DFT results

Calculations on tetragonal FrPb$_2$Cl$_5$ (space group I4/mcm) with r²SCAN+rVV10 yield an energy above the ground-state hull of 0.0 meV atom⁻¹, a ρ of 5.54 g/cm^3 and a formation energy per atom including spin-orbit coupling of -1.613 eV per atom.

With r²SCAN+rVV10, we obtain for triclinic C$_{10}$H$_{17}$N$_3$O$_6$ (space group P$\bar{1}$) an energy above the ground-state hull of 366 meV atom⁻¹, a cohesive energy (E$_{coh}$) of 4.38 eV per atom and a ρ of 1.45 g/cm^3.